Crystal & Symmetry & Case & Functional & Change of the net moment by a vacancy [μB] \\
\hline
ScNi2Al & Fm-3m & neutral Ni vacancy & r2SCAN & 0.00 \\